[rVV10] SnSiTe3 (P-31m), two-dimensional structure, 2 layers: cleavage energy Ecl = 0.42 J/m²